lead zirconate (P2₁/c) by r²SCAN -> conduction-band effective mass 1.10 m₀